## WC-type MoP(10-11) on cubic YPt3(100)
r2SCAN+rVV10 results
work of separation W_sep: 4.15 J/m^2
minimum atom–atom distance between film and substrate: 2.31 Å
work function of the film minus that of the substrate: -1.10 eV

## C14H24Cl2N4O10 in P-1
r2SCAN+rVV10 results
2p orbital population per N atom (occupied states): 3.6
centroid of the occupied N 2p PDOS (E_VBM = 0): -4.91 eV
3p orbital population per Cl atom (occupied states): 1.4
centroid of the occupied Cl 3p PDOS (E_VBM = 0): -7.24 eV